Calculated properties

Formula  Space group  Functional  Volume [Å³/atom]
Ga₂PdMn  P4/mmm  PET-OMat-S (machine-learned potential)  14.2